1. MoNb in Fd-3m, #227, keeping the TaNb lattice: HSEsol density of states within about 0.2 eV of the Fermi level 0.666 states/eV per atom
2. Fe3Co4Ge in P4/mmm, #123, pressurized to 8 GPa: TASK density of states within about 0.2 eV of the Fermi level 0.185 states/eV per atom, spin polarisation near the Fermi level 49.15 %, largest spin moment on one atom 3.159 μB
3. Ru2AgCu3 in Amm2, #38, uniaxial strain ε = -1.5% along [001]: r2SCAN+SOC density of states within about 0.2 eV of the Fermi level 1.042 states/eV per atom, energy relative to the unstrained cell 1.444 meV/atom, uniaxial stress, positive in tension -2.330 GPa
4. LaNiSn in P63/mmc: DFT (PBEsol) density of states within about 0.2 eV of the Fermi level 1.082 states/eV per atom
5. Ta3Ru in Pm-3n, #223: OFR2 density of states within about 0.2 eV of the Fermi level 0.629 states/eV per atom
6. copper peroxide in P4_2/mnm, #136: LDA+U density of states within about 0.2 eV of the Fermi level 0.798 states/eV per atom
7. delta-Sb2Te, sheared by +1.5% between the [11-20] and [1-100] axes: rVV10 density of states within about 0.2 eV of the Fermi level 0.066 states/eV per atom, energy relative to the unstrained cell 0.641 meV/atom, shear stress 0.384 GPa
8. Ta2WMoAs4 in Amm2, #38: rev-vdW-DF2 density of states within about 0.2 eV of the Fermi level 0.420 states/eV per atom
9. Mg2Sc3Cu in P4/mmm, #123: HSE06 hybrid DFT density of states within about 0.2 eV of the Fermi level 0.521 states/eV per atom
10. Mg2Pt4B in Cmmm, #65, pressurized to 12 GPa: SCAN density of states within about 0.2 eV of the Fermi level 0.283 states/eV per atom
11. Ta4IrRhCo2 in Amm2: vdW-DF-cx density of states within about 0.2 eV of the Fermi level 0.933 states/eV per atom
12. ZrIr7 in Fm-3m, #225, uniaxial strain ε = +2% along [110]: DFT-LDA density of states within about 0.2 eV of the Fermi level 0.770 states/eV per atom